First-principles data

FeB-type TiSi (Pnma) / PBEsol / volume of the conventional unit cell (8 atoms) 116.0 Å³